| compound | symmetry | case | functional | result |
|---|---|---|---|---|
| Li3PTeSe3 | Cm | +1.5% biaxial strain in the (100) plane | DFT (PBEsol) | lowest zone-center optical phonon frequency (negative if imaginary) 34.73 cm⁻¹; ⟨ε∞⟩ 6.132; directionally averaged long-wavelength refractive index 2.476 |
| LaMn2In2B | #123 | - | PET-OMat-S (machine-learned potential) | lowest zone-center optical phonon frequency (negative if imaginary) 85.18 cm⁻¹ |
| In3BN4 | #215 | - | HISS | lowest zone-center optical phonon frequency (negative if imaginary) 135.8 cm⁻¹ |
| Hf2RhNi | #123 | - | HISS | lowest zone-center optical phonon frequency (negative if imaginary) 71.84 cm⁻¹ |
| Zn2Be3Te5 | #119 | - | PET-OMAD-S+D3(BJ) (machine-learned potential) | lowest zone-center optical phonon frequency (negative if imaginary) 49.28 cm⁻¹ |
| ScAgGa2 | #123 | - | MACE-MPA-0 (machine-learned potential) | lowest zone-center optical phonon frequency (negative if imaginary) 83.53 cm⁻¹ |
| Hf2N (dihafnium nitride) | #164 | - | HSE06 hybrid DFT | lowest zone-center optical phonon frequency (negative if imaginary) 117.7 cm⁻¹ |
| MoVAl6 | #123 | - | DFT (PBEsol) | lowest zone-center optical phonon frequency (negative if imaginary) 148.1 cm⁻¹ |
| CuPtF6 | #148 | +2% uniaxial strain along [0001] | r2SCAN meta-GGA | lowest zone-center optical phonon frequency (negative if imaginary) -1112 cm⁻¹ |
| ZrSn2S5Se | P3m1 | +1.6% biaxial strain in the (0001) plane, other dimensions held | HSE06+D3(BJ) | lowest zone-center optical phonon frequency (negative if imaginary) 25.26 cm⁻¹ |
| La2Zn2AsSbO2 | #99 | - | DFT-LDA | lowest zone-center optical phonon frequency (negative if imaginary) 52.48 cm⁻¹ |
| In2Al5Sb4As3 | #160 | at 3 GPa | DFT (PBEsol) | lowest zone-center optical phonon frequency (negative if imaginary) 24.96 cm⁻¹ |
| MgVGe | #129 | at 4 GPa | PET-MAD-S 1.6 (machine-learned potential) | lowest zone-center optical phonon frequency (negative if imaginary) 134.9 cm⁻¹ |
| SnZn3Se4 | #160 | - | PET-OMat-S (machine-learned potential) | lowest zone-center optical phonon frequency (negative if imaginary) 11.21 cm⁻¹ |
| Cd4SSe3 | #121 | - | DFT (PBEsol) | lowest zone-center optical phonon frequency (negative if imaginary) 42.97 cm⁻¹ |
| Ge3PO4F3 | #1 | - | DFT (PBEsol) | lowest zone-center optical phonon frequency (negative if imaginary) 49.65 cm⁻¹; ⟨ε∞⟩ 3.082; directionally averaged long-wavelength refractive index 1.756 |
| tetragonal tungsten(VI) oxide | #130 | -3% uniaxial strain along [110] | HSE06 hybrid DFT | lowest zone-center optical phonon frequency (negative if imaginary) -136.2 cm⁻¹ |
| C6N6O3 | P63/m | at 4 GPa | r2SCAN+D3(BJ) | lowest zone-center optical phonon frequency (negative if imaginary) 89.34 cm⁻¹ |
| rutile (titania) | - | at 2.5 GPa | DFT (PBEsol) | lowest zone-center optical phonon frequency (negative if imaginary) 87.73 cm⁻¹ |
| L12 FePd3 | - | +4.5% biaxial strain in the (110) plane, other dimensions held | DFT (PBEsol) | lowest zone-center optical phonon frequency (negative if imaginary) 93.94 cm⁻¹ |
| Y3Ru2Ni | #123 | +2% biaxial strain in the (110) plane, other dimensions held | SevenNet-0 (machine-learned potential) | lowest zone-center optical phonon frequency (negative if imaginary) 51.79 cm⁻¹ |
| Pt6AgSb | #225 | on the lattice of Pt6CuSb | PET-OMat-S (machine-learned potential) | lowest zone-center optical phonon frequency (negative if imaginary) 33.47 cm⁻¹ |
| Mg5In2Ga | #139 | - | DFT (PBEsol) | lowest zone-center optical phonon frequency (negative if imaginary) 66.60 cm⁻¹ |
| LaNiSiN | #129 | - | DFT (PBEsol) | lowest zone-center optical phonon frequency (negative if imaginary) 110.1 cm⁻¹; basal-plane resistivity due to electron-phonon scattering at 300 K 16.46 μΩ cm; ρc (phonon-limited, 300 K) 35.82 μΩ cm; EPC constant λ 0.328; electron mean free path at 300 K 6.781 nm |
| SiO2 (silicon dioxide) | #182 | +1.6% uniaxial strain along [0001] | PET-OMAD-S (machine-learned potential) | lowest zone-center optical phonon frequency (negative if imaginary) 30.43 cm⁻¹ |
| HfSnO4 | #15 | +0.75% biaxial strain in the (100) plane | r2SCAN meta-GGA | lowest zone-center optical phonon frequency (negative if imaginary) 107.4 cm⁻¹; ⟨ε∞⟩ 4.540; directionally averaged long-wavelength refractive index 2.131 |
| InCu2Bi | #59 | - | r2SCAN meta-GGA | lowest zone-center optical phonon frequency (negative if imaginary) 37.50 cm⁻¹ |
| Ba4GeP | P4/mmm | - | DFT (PBEsol) | lowest zone-center optical phonon frequency (negative if imaginary) 32.09 cm⁻¹ |
| RbZnP | #129 | - | DFT (PBEsol) | lowest zone-center optical phonon frequency (negative if imaginary) 46.55 cm⁻¹ |
| HfSnGe2O8 | #10 | - | PET-OMat-S (machine-learned potential) | lowest zone-center optical phonon frequency (negative if imaginary) 94.03 cm⁻¹; average κL at 300 K 13.79 W m-1 K-1; direction-averaged lattice contribution to the thermal conductivity at 300 K with every element isotopically pure 14.00 W m-1 K-1 |
| MgSc2HfO6 | #146 | - | DFT (PBEsol) | lowest zone-center optical phonon frequency (negative if imaginary) 172.5 cm⁻¹; ⟨ε∞⟩ 4.429; directionally averaged long-wavelength refractive index 2.105; birefringence (ne − no) -0.070 |
| YIn2ScN4 | #6 | on the lattice of YIn2GaN4 | r2SCAN meta-GGA | lowest zone-center optical phonon frequency (negative if imaginary) 79.37 cm⁻¹ |